hexagonal WC (tungsten carbide) (P63/mmc, No. 194) by HSE06 hybrid DFT (remark: doubtful) -> average v_F 5.540 10⁵ m/s
hexagonal MgBi (P63/mmc, No. 194) by GGA-PBEsol -> average v_F 7.165 10⁵ m/s
tetragonal TiTe3 (titanium tritelluride) (P4/mmm, No. 123), lattice parameters set to SnTe3 values by SCAN+rVV10 (remark: doubtful) -> average v_F 7.858 10⁵ m/s
tetragonal ScPdIn2 (P4/mmm, No. 123) by GGA-PBEsol -> average v_F 4.005 10⁵ m/s, isotropic shear modulus μ (Hill approximation) 37.02 GPa, polycrystalline Young's modulus (Hill) 98.39 GPa, C11 123.5 GPa, C12 75.39 GPa, C13 86.70 GPa
trigonal InSnSb (P3m1, No. 156), lattice parameters set to AuSnSb values by HSE06 hybrid DFT (remark: doubtful) -> average v_F 10.45 10⁵ m/s